First-principles data

Crystal; Space group; Method; Remark; Result
Zr5HfCN5; P3m1; PET-OMat-S (machine-learned potential); -; "unit cell volume 146.6 Å³; number of formula units Z 1"
MgO; P4/mmm; DFT-LDA; -; unit cell volume (2 atoms) 29.80 Å³
x-Ca2SiO4; P21/c; r2SCAN meta-GGA; -; "unit cell volume 794.1 Å³; number of formula units Z 8"
PbGe4Si; P3m1; MACE-MPA-0 (machine-learned potential); -; "unit cell volume 152.3 Å³; number of atoms in the cell 6; volume per atom 25.38 Å³"
Na2InAlSeS3; P1; PET-OMat-S (machine-learned potential); -; "unit cell volume 209.8 Å³; number of formula units Z 1"
WTiMo2Te8; Pmm2; rVV10; -; "unit cell volume (12 atoms) 322.6 Å³; volume per atom 26.88 Å³"
Li7SbO6; R3; DFT (PBEsol); -; "unit cell volume (hexagonal axes) 388.9 Å³; number of formula units Z 3; volume per atom 9.260 Å³"
LaPO4; P2_1/c; DFT (PBEsol); -; unit cell volume (Z = 4) 303.6 Å³
ordered Cd0.25Mg0.25Zn0.5Te; Pm; DFT (PBEsol); -; unit cell volume (8 atoms) 246.0 Å³
AlNbO4; P-4m2; SevenNet-0 (machine-learned potential); -; unit cell volume (6 atoms) 60.32 Å³
GeSn8C; R3m; PET-OMat-S (machine-learned potential); -; "unit cell volume (hexagonal axes) 938.2 Å³; number of formula units Z 3"
ScZr4Te8; R-3m; r2SCAN meta-GGA; -; unit cell volume (hexagonal axes, Z = 3) 1166 Å³
YBiI6; R3; DFT-LDA; -; unit cell volume (hexagonal axes, Z = 3) 956.3 Å³
RhVO4; P21; r²SCAN+rVV10; -; unit cell volume (12 atoms) 120.2 Å³
AlB3P4; C2/m; rVV10; -; "unit cell volume (Z = 4) 543.0 Å³; volume per atom 16.97 Å³"
GeSiN2; R3m; PBE+D3(BJ); -; "unit cell volume (hexagonal axes) 157.8 Å³; number of formula units Z 3"
delafossite CuAlO2; R-3m; DFT (PBEsol); -; "unit cell volume (hexagonal axes) 119.0 Å³; number of atoms in the cell 12"
CsAg2Br2F; P21/m; r²SCAN+rVV10; -; unit cell volume (12 atoms) 300.7 Å³
Ga2SbTe2Se2; Cm; PET-MAD-S 1.6 (machine-learned potential); -; "unit cell volume (14 atoms) 426.8 Å³; volume per atom 30.49 Å³"
VPd2NiGe2; P-4m2; MACE-MPA-0 (machine-learned potential); -; "unit cell volume (6 atoms) 87.25 Å³; volume per atom 14.54 Å³"
HfZr4N4; I4/m; r2SCAN meta-GGA; -; "unit cell volume 239.8 Å³; number of formula units Z 2"
HfZr2Ni4Sb4; I-42m; r2SCAN meta-GGA; -; "unit cell volume 440.2 Å³; number of atoms in the cell 22"
Ru2FePd5; I4/mmm; SevenNet-0 (machine-learned potential); not the ground state; unit cell volume (16 atoms) 233.6 Å³
zinc-blende AlP; F-43m; GFN1-xTB (tight binding); -; unit cell volume (Z = 4) 172.0 Å³